Computed values

We ran HISS on the (010) surface plane of GdTaO4 (gadolinium tantalum oxide) (P2/c) (10.9 Å thick layer) and found that its VBM depth below vacuum is 9.2 eV.
When AgC2S2O6F6 (P-1) is calculated with r2SCAN+rVV10, the maximum phonon wavenumber is 1304 cm⁻¹ and the frequency of the uppermost LO branch as q → 0 is 1303 cm⁻¹.
We ran HSE06+SOC on holes in BaSr2S3 (barium strontium sulfide) (P-3m1) and found that its S at carrier concentration 1e+18 cm⁻³ and T = 600 K is 663 μV K⁻¹, its S at carrier concentration 1e+19 cm⁻³ and T = 600 K is 465 μV K⁻¹, its S at carrier concentration 1e+20 cm⁻³ and T = 600 K is 275 μV K⁻¹ and its S at carrier concentration 1e+21 cm⁻³ and T = 600 K is 123 μV K⁻¹.
We ran r2SCAN+U on CsMnGa2(PO4)3·2H2O (C2/c) and found that its calculated change in the smallest direct energy gap per unit volumetric strain is -1.47 eV, its volume dependence of the magnetic moment, ∂ln m/∂ln V is 0.00 and its modulus of hydrostatic compression is 76.6 GPa.
We ran r2SCAN on Zr6MnAl2 intermetallic (P-62m) and found that its magnitude of C_Q(Al) is 11.5 MHz and its frequency of the uppermost Al NQR line is 3.44 MHz.
When TlCu3S2 (C2/m) is calculated with r2SCAN, the mean nearest-neighbour (NN) distance of sulfur for a coordination number of 4 is 2.308 angstrom.
When Ni2AgSb (Fm-3m) (on the lattice of Ni2CuSb) is calculated with BEEF-vdW, the lowest zone-center optical phonon frequency (negative if imaginary) is 172.4 cm⁻¹.
When Sr2In3Ga4Al (P-4m2) is calculated with r2SCAN, the ε_2 at 3 eV excluding the intraband (Drude) term is 19 and the ε_2 at 5 eV excluding the intraband (Drude) term is 4.2.